Simulation summary

1. Bi2(SeO3)2(SeO4) (C2/c): r2SCAN+rVV10 unit-cell volume 869.4 Å³, number of formula units Z 4
2. orthorhombic K₄PbI₆ (Pbam, #55): DFT-PBEsol cell volume V 892.2 Å³, number of formula units Z 2